{"compound": "ordered W0.875Mo0.125Se2", "space_group": "P-6m2", "system": "neutral vacant molybdenum site, μ_Mo at the Mo-rich limit", "method": "r²SCAN+rVV10", "E_f [eV]": 5.80}
{"compound": "Mg2VO3(PO4)", "space_group": "Cm", "system": "neutral vacant phosphorus site, μ_P at the P-rich limit", "method": "r²SCAN", "E_f [eV]": 11.85}
{"compound": "MgZn2O3", "space_group": "I-4m2", "system": "neutral vacant magnesium site, 30-atom supercell, elemental reference states", "method": "PBEsol", "E_f [eV]": 8.20}
{"compound": "Be2Zn4SeTe5", "space_group": "Cm", "system": "neutral selenium-on-tellurium antisite (site 2 of 5), 36-atom supercell, elemental reference states", "method": "mBEEF", "remark": "doubtful: it includes the strain energy of another functional's geometry", "E_f [eV]": -0.54}
{"compound": "TbPd2Ge2", "space_group": "I4/mmm", "system": "neutral vacant terbium site, μ_Tb at the Tb-rich limit", "method": "r²SCAN", "E_f [eV]": 4.30}
{"compound": "Rh4CuZn3", "space_group": "I4/mmm", "system": "neutral rhodium-on-copper antisite, 32-atom supercell, elemental reference states", "method": "PET-OMAD-S (machine-learned potential)", "E_f [eV]": 0.12}
{"compound": "PdNiAuIn", "space_group": "Pmmm", "system": "neutral vacant gold site, 32-atom supercell, elemental reference states", "method": "r²SCAN", "E_f [eV]": 1.40}
{"compound": "Bi2Te2S", "space_group": "P-1", "system": "neutral vacant sulfur site, 30-atom supercell, elemental reference states", "method": "MACE-MPA-0 (machine-learned potential)", "E_f [eV]": 0.78}
{"compound": "YTi3Pd12", "space_group": "P4/mmm", "system": "neutral vacant palladium site (site 2 of 5), 32-atom supercell, elemental reference states", "method": "mBEEF", "remark": "doubtful: it includes the strain energy of another functional's geometry", "E_f [eV]": 2.21}
{"compound": "Ag5InSn", "space_group": "C2/c", "system": "neutral vacant indium site, 28-atom supercell, elemental reference states", "method": "r²SCAN", "E_f [eV]": 0.95}
{"compound": "wolframite-type MgWO4", "space_group": "P2/c", "system": "neutral vacant oxygen site, μ_O at the O-rich limit", "method": "r²SCAN", "E_f [eV]": 5.58}
{"compound": "SrRh4Ga6", "space_group": "P-6m2", "system": "neutral vacant gallium site (5-fold site), 33-atom supercell, elemental reference states", "method": "PBEsol", "E_f [eV]": 2.50}